Calculations on Ca8IrPd2 (Cm) with r2SCAN meta-GGA yield a ρ × λ (worst axis) of 40.2 ×10⁻¹⁶ Ω m².
With r2SCAN meta-GGA, we obtain for CaPd5Sb3 (Cmcm) a ρ × λ (worst axis) of 39.8 ×10⁻¹⁶ Ω m².
With r²SCAN+rVV10, we obtain for Pd2VSe6 (C2/m) a ρ × λ (worst axis) of 46.0 ×10⁻¹⁶ Ω m² and a current spin polarization of 15 %.
Calculations on SrRh6Ge3Si (P-6m2) with r2SCAN meta-GGA yield a ρ × λ (worst axis) of 21.8 ×10⁻¹⁶ Ω m².
Calculations on Sc2Ir2Ga3Al (Cm) with r2SCAN meta-GGA yield a ρ × λ (worst axis) of 14.9 ×10⁻¹⁶ Ω m².
With r2SCAN meta-GGA, we obtain for Sc2ZrCu4Ge4 (Immm) a ρ × λ (worst axis) of 34.6 ×10⁻¹⁶ Ω m².
Calculations on ZrNbFe (Amm2) with r2SCAN meta-GGA yield a ρ × λ (worst axis) of 84.8 ×10⁻¹⁶ Ω m².
Calculations on Sc4CoPd3 (P4/mmm) with r2SCAN meta-GGA yield a ρ × λ (worst axis) of 34.2 ×10⁻¹⁶ Ω m².
Calculations on ZrPdZn2 (Pmmn) with r2SCAN meta-GGA yield a ρ × λ (worst axis) of 30.0 ×10⁻¹⁶ Ω m².
With r2SCAN meta-GGA, we obtain for MgCo2Sn2 (Pmmn) a ρ × λ (worst axis) of 32.1 ×10⁻¹⁶ Ω m².
With r²SCAN+rVV10, we obtain for W3Te4 (R-3) a ρ × λ (worst axis) of 121 ×10⁻¹⁶ Ω m².
Calculations on Y2CuN (Cmcm) with r2SCAN meta-GGA yield a ρ × λ (worst axis) of 56.5 ×10⁻¹⁶ Ω m² and a current spin polarization of -20 %.
With r2SCAN meta-GGA, we obtain for La5Mg4Ga (P4/mmm) a ρ × λ (worst axis) of 68.7 ×10⁻¹⁶ Ω m² and a current spin polarization of -11 %.
Calculations on ScAg2 (Cmcm) with r2SCAN meta-GGA yield a ρ × λ (worst axis) of 21.3 ×10⁻¹⁶ Ω m².
With r2SCAN meta-GGA, we obtain for VNiRhZn (P4mm) a ρ × λ (worst axis) of 23.8 ×10⁻¹⁶ Ω m² and a current spin polarization of 51 %.
With r2SCAN meta-GGA, we obtain for Ho2Al3Si2 (C2/m) a ρ × λ (worst axis) of 22.3 ×10⁻¹⁶ Ω m².